Computed values

Crystal	Symmetry	Theory	Remark	Mean electron mass [electron masses]
rhombohedral Ga1 Sb1 Se2 Te1	R3m	rev-vdW-DF2	doubtful: the gap is so narrow that the bands may be inverted	0.36
LiSeAsS	Pm	DFT (LDA)	doubtful: the gap is so narrow that the bands may be inverted	0.07
triclinic chromium titanium oxide (CrTi₂O₅)	P1̄	r2SCAN+U	-	4.10
orthorhombic Al5 As1 Sb4	Imm2	MS-PBEl	-	0.38
rhombohedral lithium nickel chromium sulfide (Li₃NiCr₃S₈)	R3̄m	DFT-r2SCAN	-	0.63
rhombohedral Ca1 Cl6 K1 Na1 Sr1	R3	PBEsol+D3(BJ)	-	0.43
rhombohedral B2 Ba2 O6 Zn1	R3̄m	DFT-r2SCAN	-	0.47
monoclinic Al1 O9 P3	Cc	DFT-r2SCAN	-	0.53